Computed values

Ti2Fe3Sb2 (space group R3m), at 600 K; r2SCAN meta-GGA; phononic part of the thermal conductivity 5.0 W/mK; lattice thermal conductivity κl in the absence of isotopic disorder 5.1 W/mK; phonon thermal conductivity κph in grains of size 100 nm 3.9 W/mK; thermal diffusivity due to phonons 1.9 mm²/s; isochoric volumetric heat capacity 2.66 MJ/(m³ K); heat-capacity-weighted anharmonic linewidth-to-frequency ratio in percent 1.0